Calculated properties

With MVS, we obtain for SrSc2S4 (I422) (on the lattice of SrAl2S4) a hole conductivity effective mass (directional harmonic mean) of 2.023 m0. With TASK, we obtain for GaAl4AsSb4 (Imm2) (at 2 GPa) a hole conductivity effective mass (directional harmonic mean) of 0.228 m0. Calculations on Be₂Zn₃Se₃Te₂ (Cm) with PBEsol (remark: doubtful) yield a hole conductivity effective mass (directional harmonic mean) of 0.447 m0. With r²SCAN+D4, we obtain for CsKAs₃ (Fmmm) a hole conductivity effective mass (directional harmonic mean) of 0.493 m0.